* ZrNi3Ga2 intermetallic in P6_3/mmc, No. 194: r2SCAN ⟨V_Bader⟩(Zr) 13.4 Å^3, ⟨V_Bader⟩(Ni) 13.7 Å^3, ⟨V_Bader⟩(Ga) 13.4 Å^3
* yttrium indium nitride Y3InN2 in P6_3/mmc, No. 194, (0001) surface: r2SCAN γ_surf 1.48 J/m^2
* magnesium scandium aluminum nitride Mg3ScAlN4 in C2/c, No. 15: r2SCAN volume per atom 11.7 Å³/atom
* C7H2ClF3O2 in P2_1/c, No. 14: HSE06 calculated minimum direct energy gap 4.30 eV, calculated electronic band gap E_g with SOC included 3.94 eV
* 1L zirconium disulfide contacted by arsenic(01-12): r²SCAN+rVV10 unrelaxed work of separation W_sep 0.350 J/m^2, vertical distance between the monolayer and the surface 3.25 angstrom, WF of the contact 4.65 eV
* SbAsTe2Se in P3m1, No. 156: HSE06 with spin-orbit coupling difference between the direct and fundamental band gaps (HSE06+SOC) 0.00 eV, HSE06 band gap reduction due to spin-orbit coupling 0.32 eV
* Ba6Sn7S20 in C2/c: r²SCAN+rVV10 single-crystal elastic constant C44 17.8 GPa, single-crystal elastic constant C55 18.2 GPa, single-crystal elastic constant C66 19.8 GPa, single-crystal elastic constant C15 -0.3 GPa, single-crystal elastic constant C25 2.7 GPa, single-crystal elastic constant C35 1.4 GPa
* beta-gallium oxide, substitutional tantalum on the gallium site, site 4i at 0.34 0 0.19, in the growth that favours it most: r²SCAN with HSE06 band edges (remark: further charges may be stable) energy of formation for net charge +2 with the electron chemical potential at the VBM -5.47 eV, energy of formation for net charge +1 with the electron chemical potential at the VBM -2.20 eV
* RbMgAs3O6 in R3, No. 146: MACE-MPA-0 (machine-learned potential) lowest q = 0 optical phonon frequency ν_opt (minus sign if imaginary) 48.96 cm-1
* In2GeTe4 in I-4, No. 82: r²SCAN+SOC (remark: The undoped crystal's own electrons and holes change the coefficient by 10 μV/K or more up to 10¹⁸ per cm³ at 600 K and up to 10¹⁹ at 900 K, and the second set's often at heavier doping and lower temperature too. Those values, of which some even have their sign reversed, hang on the gap, and on giving electrons and holes the same relaxation time. r2SCAN usually makes a gap too narrow. HSE06 gives these bands a gap of 0.99 eV) 600 K conductivity-to-relaxation-time ratio (undoped) 0.013 ×10¹⁸ per Ω m s, 900 K conductivity-to-relaxation-time ratio (undoped) 0.24 ×10¹⁸ per Ω m s
* francium beryllium fluoride FrBeF3 in Pnma, No. 62: r2SCAN closest Be–F contact distance 1.52 angstrom, closest Fr–F contact distance 3.04 angstrom
* AgCuAl intermetallic in Fmmm, No. 69: HSE06 lowest q = 0 optical phonon frequency ν_opt (minus sign if imaginary) 43.73 cm-1
* scandium silver sulfide ScAgS2 in R-3m, No. 166: optB86b-vdW directionally averaged hole effective mass (harmonic mean) 0.452 m_e
* KNb(PO4)2 in C2/c, No. 15: r2SCAN hole effective mass m_h* at 4° from [100] 12 m_e, hole effective mass at 4° from the c* axis 16 m_e, m_h* along b 30 m_e
* MoCrMn intermetallic in Imma, No. 74: r2SCAN PDOS(E_F) of molybdenum 4d orbitals per eV per atom of Mo 1.03, PDOS(E_F) of chromium 3d orbitals per eV per atom of Cr 1.03, PDOS(E_F) of manganese 3d orbitals per eV per atom of Mn 0.86
* copper cadmium neptunium oxide CuCd2NpO6 in C2/m, No. 12: r²SCAN shifted to the HSE06 gap refractive index at 589 nm for light polarized almost perpendicular to the bc plane 2.23, refractive index n_b at 589 nm 2.40, principal index of refraction at λ = 589 nm with vibration direction 8° from c 2.43
* R-3m nickel bromide (0001)/R-3c alumina(0001) stack: r²SCAN+rVV10 with HSE06 band edges valence band discontinuity ΔE_v (positive if higher in NiBr2) -0.0690 eV, conduction band discontinuity ΔE_c (positive if higher in NiBr2) -4.98 eV
* magnesium cadmium indium sulfide MgCdIn4S8 in R3m, No. 160: r2SCAN sulfur 3p band centre (filled states only, valence band top at zero) -1.88 eV
* RbZn2(SeO3)2(OH) in P-1: r2SCAN closest H–O contact distance 0.97 angstrom, closest Se–O contact distance 1.70 angstrom, closest Zn–O contact distance 1.94 angstrom, closest Rb–O contact distance 2.93 angstrom
* Cr5B2Ge in I4/mcm, No. 140, neutral vacant chromium site (3-fold site), 32-atom cell: r2SCAN average outward movement of the atoms coordinating the defect site -0.059 angstrom, largest host-atom relaxation distance 0.232 angstrom
* Ge2Te3 in C2, No. 5, carriers: holes, per-atom: 0.1: r2SCAN superconducting critical temperature T_c at a hole concentration of 0.1 per atom in r2SCAN 3.0 K, r2SCAN superconducting transition temperature from anisotropic theory with 0.1 holes per atom 3.1 K, r2SCAN λ_ep at a hole doping of 0.1 h⁺/atom 0.97, logarithmic average frequency of the Eliashberg function α²F(ω) from r2SCAN with 0.1 doped holes per atom 4.0 meV
* osmium ruthenium iron phosphide OsRuFe2P8 in C2/m, No. 12, +2% uniaxial strain along [001]: PBEsol volume per atom 13.6 Å³/atom
* LaPd2Bi in Pmmn: r2SCAN closest La–Pd contact distance 2.87 angstrom, closest Pd–Bi contact distance 2.89 angstrom
* HfSeTe in P2_1/m, No. 11, two-dimensional crystal, 1 layer: rev-vdW-DF2 cleavage energy E_cl 0.30 J/m^2
* ErZn2 intermetallic in Imma, No. 74: PBEsol incompressibility 80 GPa
* P2_1/m Ta2Se3(10-1) on top of P-3m1 tantalum hemicarbide (10-10): r²SCAN+rVV10 work of separation (WoS) 1.98 J/m^2, d_min (film–substrate) 2.51 angstrom, work function of Ta2Se3 minus that of Ta2C 0.76 eV
* gallium indium aluminum nitride GaInAl2N4 in C2/m, No. 12, on the lattice of ScInAl2N4: r2SCAN calculated lowest direct bandgap 2.380 eV
* CdPdIn2Te4 in I-42m: r2SCAN net magnetization 0.00 μB per atom
* Fr2EuP2O7 in C2/c: r2SCAN electron m* at 11° relative to the a–b plane normal 0.37 m_e, electron mass 11° off the a-axis 0.43 m_e, electron mass parallel to the b-axis 0.45 m_e
* LiGaZrCl6 in P-31c: r²SCAN+rVV10 modulus of the gallium nuclear quadrupole coupling e²Qq/h 1.10 MHz, highest NQR transition frequency for Ga 0.549 MHz, V_zz(Zr) -0.125 ×10²¹ V/m², η_Q(Zr) 0.00, modulus of the zirconium nuclear quadrupole coupling e²Qq/h 0.531 MHz, highest NQR transition frequency for Zr 0.159 MHz
* Al2SeS2 in Cc: r2SCAN density ρ 2.85 g/cc, E_hull (compound itself excluded from the hull) 10 meV atom⁻¹, E_coh per atom 4.28 eV/atom
* calcium aluminum tungsten oxide Ca4Al6WO16 in I-4, No. 82: r2SCAN distance to the convex hull 35 meV atom⁻¹, E_coh per atom 6.28 eV/atom, density ρ 3.13 g/cc, formation energy E_f calculated with spin–orbit coupling (SOC) -3.189 eV/atom